DFT results

With r²SCAN, we obtain for K5AgO2Se (P4/mmm) (uniaxial [001] strain of +2%, laterally clamped) (remark: doubtful) a reciprocal of the direction-averaged inverse hole effective mass of 2.394 mₑ. Calculations on Ho2CF2 (P-3m1) with the Bethe-Salpeter equation for an X-ray absorption spectrum (on r2SCAN's bands) yield a BSE-calculated cross-section σ at the first peak of the carbon K-edge NEXAFS spectrum of 2.37 Mb. Calculations on OsP2(101) deposited on Ba2PdF6(100) with r2SCAN+rVV10 with HSE06 band edges yield a valence-band offset (OsP2 minus Ba2PdF6) of 2.30 eV and a conduction-band offset (OsP2 minus Ba2PdF6) of -0.343 eV. With r²SCAN, we obtain for PdF2 (P21/c) a density-of-states mass m_d* for holes of 4.2 mₑ, an effective density of states at the valence band edge at 300 K of 2.1e+20 cm^-3 and a VB1–VB2 splitting of 0.04 eV. With r2SCAN+rVV10, we obtain for Fr2CuCl5 (I4mm) a Bader volume averaged over Fr sites of 40.4 Å^3, a Bader volume averaged over Cu sites of 11.4 Å^3 and a Bader volume averaged over Cl sites of 30.6 Å^3. Calculations on a self-localized electron in BiGeTe3 (P-31m) with r2SCAN+rVV10 (remark: no self-trapped carrier was found) yield a self-trapping energy E_ST of 0.00 eV. Calculations on holes in BaBi2O4 (R-3m) with r2SCAN + SOC yield a (S²σ/τ)_max at T = 300 K of 19 ×10¹⁰ W/(m K² s), a (S²σ/τ)_max at T = 600 K of 36 ×10¹⁰ W/(m K² s) and a (S²σ/τ)_max at T = 900 K of 48 ×10¹⁰ W/(m K² s). With r2SCAN with HSE06 band edges, we obtain for a Co interstitial defect in anatase TiO2 (I41/amd) (at the defect's most favorable μ limit) (remark: further charges may be stable) a defect formation energy of the +4 charge state for E_F at the valence band edge of -7.76 eV, a defect formation energy of the +3 charge state for E_F at the valence band edge of -6.97 eV and a defect formation energy of the +2 charge state for E_F at the valence band edge of -4.86 eV. Calculations on n-type carriers in Rb2S3 (Cmc21) with r2SCAN + SOC yield an absolute Seebeck coefficient S(T = 300 K) at doping level N = 1e+18 cm⁻³ of -484 uV/K, an absolute Seebeck coefficient S(T = 300 K) at doping level N = 1e+19 cm⁻³ of -289 uV/K, an absolute Seebeck coefficient S(T = 300 K) at doping level N = 1e+20 cm⁻³ of -118 uV/K and an absolute Seebeck coefficient S(T = 300 K) at doping level N = 1e+21 cm⁻³ of -29 uV/K. With PBEsol+SOC, we obtain for LiZrPdGa (F-43m) a m_e* of 1.13 mₑ. With r²SCAN, we obtain for Cs2LiGaF6 (P-3m1) a position of the strongest infrared absorption band of 477 cm⁻¹, an integrated IR intensity (strongest peak) of 703 km/mol, a sum of IR intensities of 2013 km/mol and a highest infrared-active longitudinal optical mode frequency of 573 cm⁻¹. Calculations on Sc2Hf3N4 (P-3m1) with PET-OMat-S (machine-learned potential) yield a cell volume per atom of 12.9 Å3/atom. Calculations on a two-dimensional structure of SnZnTe2 (P63mc) (layer count 1) with rVV10 yield a cleavage energy of 0.35 J m⁻². With r2SCAN+rVV10 with HSE06 band edges, we obtain for GeAsSe(001) deposited on ZrGeO4(001) a valence-band offset (GeAsSe minus ZrGeO4) of 2.38 eV and a conduction-band offset (GeAsSe minus ZrGeO4) of -1.16 eV. Calculations on La2Ir2Al3 (C2/m) with r²SCAN yield an elastic stiffness C46 of 4.3 GPa. With r²SCAN, we obtain for Mg2PtZn6 (P-3m1) a per-atom electron population of the occupied Pt(5d) states of 9.4, a normalized first moment of the occupied Pt 5d projected density of states about E_F of -3.68 eV, a per-atom electron population of the occupied Zn(3d) states of 10 and a normalized first moment of the occupied Zn 3d projected density of states about E_F of -7.71 eV. With r2SCAN with HSE06 band edges, we obtain for substitutional Ni on the Nb site in KNb3O8 (Cmcm) (Wyckoff position 8f (0, 0.37, 0.06)) (remark: further charges may be stable) a no-phonon line energy for electron trapping by the defect in charge state +1 of 2.38 eV, a lattice reorganization energy λ (e⁻ capture, initial q = +1) of 1.25 eV, an average phonon energy for electron capture in charge state +1 of 70 meV and a FWHM at 300 K of the luminescence from electron capture by a centre of charge +1 of 0.74 eV. Calculations on C14H8AuFeN7 (C2/m) with HSE yield a calculated bandgap of 2.86 eV. Calculations on the Ag(100)/CsH(100) interface with r2SCAN+rVV10 with HSE06 band edges (remark: this method failed a lab check: a barrier's change between two metals on one substrate) yield a Schottky barrier to the conduction band of 0.335 eV and a Schottky barrier to the valence band of 2.89 eV. With r²SCAN, we obtain for MgRh2Ir (Cmmm) an elastic stiffness C44 of 161 GPa, an elastic stiffness C55 of 73.3 GPa and an elastic stiffness C66 of 147 GPa. With r²SCAN, we obtain for K4P2O6·4H2O (Cc) an average on-site IFC (K) of 39 N/m, an average on-site IFC (H) of 248 N/m, an average on-site IFC (P) of 902 N/m and an average on-site IFC (O) of 384 N/m. Calculations on Hg4STe3 (P3m1) with Stillinger-Weber (force field) yield an elastic constant C44 of 14.26 GPa, a VRH Poisson's ratio of 0.349, a longitudinal acoustic velocity (polycrystalline average) of 2.915 km s⁻¹, an isotropic aggregate V_S of 1.403 km s⁻¹ and a θ_D from elastic constants of 149.0 K. With r2SCAN shifted to the HSE06 gap, we obtain for AgSnAsS4 (Imma) a calculated absorption onset relative to the band gap of 0.76 eV, a direct absorption onset at α = 10 μm⁻¹ of 2.24 eV, an α_direct at λ = 589 nm of 4.6 per μm and an ideal solar cell efficiency for a 0.5 μm thick absorber with direct absorption only of 13.0 %. Calculations on B31 NiSi (-1% equibiaxial strain in (100)) with rSCAN yield a density of states within about 0.2 eV of the Fermi energy of 0.231 states/eV per atom.